Calculated properties

Crystal & Symmetry & Theory & Result \\
\hline
Al$_2$PAs & No. 160 & PET-MAD-S 1.6 (machine-learned potential) & volume of the unit cell (hexagonal axes, 12 atoms) 260.4 Å³ \\
SrHgTi2O6 & P42mc & r2SCANh & cell volume V 464.0 Å³; number of formula units Z 4; volume per atom 11.60 Å³ \\
Ba$_4$Ca$_8$Al$_3$Pb & No. 8 & GGA-PBEsol & cell volume 1226 Å³; number of atoms in the cell 32; volume per atom 38.30 Å³ \\
Ca$_8$Mg$_8$SiO$_4$(AsO$_4$)$_7$F$_8$ & No. 5 & r2SCANh & conventional cell volume 1541 Å³; number of atoms in the cell 128; volume per atom 12.04 Å³ \\